Simulation summary

We ran r2SCAN meta-GGA on Cu2InAlSe3S (P1) and found that its band gap pressure coefficient is 55.6 meV/GPa, its calculated volume deformation potential of the band gap a_V is -3.85 eV, its calculated dE_g^dir/d ln V is -3.85 eV and its bulk modulus B is 69.3 GPa.
We ran r2SCAN meta-GGA on KRhF6 (R-3) and found that its band gap pressure coefficient is -14.2 meV/GPa, its calculated volume deformation potential of the band gap a_V is 0.29 eV, its calculated dE_g^dir/d ln V is 0.16 eV, its logarithmic volume derivative of the magnetic moment is 0.06 and its bulk modulus B is 20.7 GPa.
When C16H14CaN2O4 (C2/c) is calculated with r²SCAN+rVV10, the band gap pressure coefficient is -101 meV/GPa, the calculated volume deformation potential of the band gap a_V is 1.69 eV, the calculated dE_g^dir/d ln V is 1.68 eV and the bulk modulus B is 16.7 GPa.
When SbCl3 (antimony trichloride) (Pnma) is calculated with r²SCAN+rVV10, the band gap pressure coefficient is -134 meV/GPa, the calculated volume deformation potential of the band gap a_V is 1.46 eV, the calculated dE_g^dir/d ln V is 1.36 eV and the bulk modulus B is 10.9 GPa.
We ran r²SCAN+U on ZnCrAsO6 (P42nm) and found that its band gap pressure coefficient is 12.0 meV/GPa, its calculated volume deformation potential of the band gap a_V is -2.62 eV, its calculated dE_g^dir/d ln V is -4.41 eV, its logarithmic volume derivative of the magnetic moment is 2.29 and its bulk modulus B is 218 GPa.
We ran r²SCAN+rVV10 on Sr2GaSbSe5 (Cmc21) and found that its band gap pressure coefficient is -35.0 meV/GPa, its calculated volume deformation potential of the band gap a_V is 1.57 eV, its calculated dE_g^dir/d ln V is 0.32 eV and its bulk modulus B is 44.9 GPa.
When Sr3Ta2O8 (C2/c) is calculated with r2SCAN meta-GGA, the band gap pressure coefficient is -3.4 meV/GPa, the calculated volume deformation potential of the band gap a_V is 0.31 eV, the calculated dE_g^dir/d ln V is 0.39 eV and the bulk modulus B is 91.7 GPa.
When CdBeSe2 (Pna21) is calculated with r2SCAN meta-GGA, the band gap pressure coefficient is 55.2 meV/GPa, the calculated volume deformation potential of the band gap a_V is -3.51 eV, the calculated dE_g^dir/d ln V is -3.51 eV and the bulk modulus B is 63.6 GPa.
We ran r2SCAN meta-GGA on CuPN2 (I-42d) and found that its band gap pressure coefficient is -2.2 meV/GPa, its calculated volume deformation potential of the band gap a_V is 0.49 eV, its calculated dE_g^dir/d ln V is 0.27 eV and its bulk modulus B is 221 GPa.
We ran r²SCAN+U on CaLa2FeO6 (P-1) and found that its band gap pressure coefficient is 25.1 meV/GPa, its calculated volume deformation potential of the band gap a_V is -3.52 eV, its calculated dE_g^dir/d ln V is -3.51 eV, its logarithmic volume derivative of the magnetic moment is 0.72 and its bulk modulus B is 140 GPa.